Calculated properties

MnP-type CrP [Pnma]; GGA-PBE; unit cell volume (8 atoms) 97.03 Å³
HfRh5Ni2 [I4/mmm]; PET-OMat-S (machine-learned potential); volume of the conventional unit cell (Z = 2) 223.4 Å³
orthorhombic SrPtAl2 [Cmcm]; GGA-PBEsol; unit-cell volume (Z = 4) 347.4 Å³
rhombohedral Eu3Pt2Al7 [R-3m]; PBE+U; unit cell volume (hexagonal axes) 751.0 Å³; number of atoms in the cell 36
monoclinic Al2NbVTe6 [C2/m]; r2SCAN+rVV10; unit cell volume 1148 Å³; number of formula units Z 4
orthorhombic PrTiN2 [Pmmn]; r²SCAN; unit cell volume 109.5 Å³; number of atoms in the cell 8
trigonal Ca3In2Ga [P-3m1]; r²SCAN; cell volume V (6 atoms) 161.6 Å³; volume per atom 26.94 Å³
rhombohedral Pb2Hg2Zn3Te7 [R3m]; HSE06; unit-cell volume (hexagonal axes, 42 atoms) 1494 Å³
hexagonal NbW2MoTe8 [P-6m2]; rVV10; volume of the conventional unit cell 323.9 Å³; number of formula units Z 1; volume per atom 26.99 Å³
cubic ZnIn5S8 [F-43m]; r2SCAN+rVV10; cell volume V (Z = 4) 1256 Å³; volume per atom 22.42 Å³
cubic Laves phase LuAl2 [Fd-3m]; MACE-MPA-0 (machine-learned potential); cell volume (Z = 8) 464.7 Å³
tetragonal Hf2GeSiO8 [I-4m2]; GGA-PBE; unit-cell volume (24 atoms) 277.3 Å³; volume per atom 11.55 Å³
CaCdF4 [P4/mmm]; PET-MAD-S 1.6 (machine-learned potential); unit-cell volume 79.39 Å³; number of atoms in the cell 6
chalcopyrite AgInS2; r2SCANh; cell volume V (16 atoms) 393.1 Å³; volume per atom 24.57 Å³
monoclinic AlInGaBSbAs3 [Pm]; r²SCAN; unit-cell volume (Z = 1) 184.0 Å³
spinel MnGa2O4; HSE06; conventional cell volume 601.4 Å³; number of formula units Z 8
tetragonal LaNiSi [I4_1md]; PET-OMAD-S (machine-learned potential); unit cell volume 236.3 Å³; number of formula units Z 4; volume per atom 19.69 Å³
orthorhombic La4ZnAg5 [Amm2]; optPBE-vdW; unit cell volume (20 atoms) 527.5 Å³
trigonal Cd2HgZn3Te6 [P31m]; HSE06; conventional cell volume (Z = 1) 385.3 Å³
trigonal BaGaSn [P3m1]; r²SCAN; cell volume V 96.00 Å³; number of formula units Z 1
orthorhombic Li2IrC [Immm]; r²SCAN; unit-cell volume (8 atoms) 95.12 Å³; volume per atom 11.89 Å³
tetragonal RaRh2P4 [I4/mmm]; r²SCAN; unit cell volume (Z = 2) 271.2 Å³
hexagonal Rb3GdMgHfO6 [P-6c2]; r2SCANh; unit cell volume (Z = 2) 372.2 Å³
trigonal CuSn2Sb3 [P3m1]; r2SCAN+rVV10; conventional cell volume 165.2 Å³; number of formula units Z 1